Simulation summary

| formula | space group | functional | position of the reflectivity dip [nm] | dip reflectivity R_dip [%] |
|---|---|---|---|---|
| Ba2MgPd4Sb3 | P-4m2 | r2SCAN | 490 | 31 |
| Sc5Ru4Pb | P4/mmm | r2SCAN | 440 | 42 |
| MoRu₂Ge | P4/mmm | r2SCAN | 430 | 55 |
| Rh₅Nb | Cmmm | r2SCAN | 510 | 66 |
| SnPtSrGe₂ | I4mm | r2SCAN | 460 | 49 |
| AgTe₂Se | I4mm | r²SCAN+rVV10 | 560 | 70 |
| thorium hexaboride | Pm3̄m | r2SCAN | 520 | 23 |
| ZnCo₆Fe | P6̄m2 | r2SCAN | 620 | 62 |
| AuSr | P2₁/m | r2SCAN | 410 | 32 |
| Al₃Au₂Y | C2/m | r2SCAN | 590 | 51 |
| Au₃AgZr₄ | P4mm | r2SCAN | 700 | 48 |
| Ag₄Mg₄Ba₅ | I4/m | r2SCAN | 420 | 54 |
| InSrGe | P6₃/mmc | r2SCAN | 430 | 45 |
| Sr5Al5Sn | P-6m2 | r2SCAN | 400 | 49 |
| Ru₃Nb | I4/mmm | r2SCAN | 400 | 61 |
| GaPtRh₂Sc₄ | R3̄m | r2SCAN | 460 | 29 |
| Sn₃NiLa₃Ge₂ | P6̄2m | r2SCAN | 520 | 52 |
| La2MgCSb | P4/mmm | r2SCAN | 690 | 30 |
| In₈CaLi₄ | I4/mmm | r2SCAN | 520 | 70 |
| Mg3Ni2Ga9 | Immm | r2SCAN | 480 | 64 |
| MgBa₃Te₂O₉ | P3̄m1 | r2SCAN | 570 | 6 |
| Ba₁₀Ge₇O₃ | P6̄m2 | r2SCAN | 720 | 25 |
| Zn2Ga5 | R-3m | r2SCAN | 430 | 80 |